DFT results

[r2SCAN+rVV10] Cs2NaRuCl6 [P-3m1]: electron effective mass = 12.00 m0